First-principles data

[r²SCAN] ordered Mg0.5Zn0.5Se (Aem2): unit-cell volume (32 atoms) = 781.7 Å³
[rMS-RPBEl] Bi2MoO6 (I-42m): unit cell volume = 290.5 Å³, number of atoms in the cell = 18, volume per atom = 16.14 Å³
[vdW-DF-cx] HfZrTi2Si2 (Cm): unit cell volume (12 atoms) = 204.2 Å³
[rVV10] C10H6Br2N4 (P-1) (remark: doubtful: the cell isn't fully relaxed): cell volume V = 533.0 Å³, number of atoms in the cell = 44
[SevenNet-0 (machine-learned potential)] YLu3O6 (R3): volume of the conventional unit cell (hexagonal axes) = 439.5 Å³, number of atoms in the cell = 30, volume per atom = 14.65 Å³
[r²SCAN] OsFe2B3 (R32): unit cell volume (hexagonal axes) = 159.9 Å³, number of formula units Z = 3
[GGA-PBE] epsilon-FeSi: unit cell volume (8 atoms) = 87.78 Å³
[GGA-PBE] C15 ZrFe2 (Fd-3m): unit-cell volume = 347.3 Å³, number of formula units Z = 8, volume per atom = 14.47 Å³
[LAK] TiCo2Nb (Fm-3m): conventional cell volume = 237.4 Å³, number of formula units Z = 4
[TM] GaAsSSe3 (P1): unit cell volume (Z = 1) = 153.2 Å³
[LDA] VZrB2 (P4/mmm): cell volume V (Z = 1) = 46.89 Å³
[r2SCAN+rVV10] InCd2LiS4 (Cm): cell volume V (Z = 2) = 381.1 Å³, volume per atom = 23.82 Å³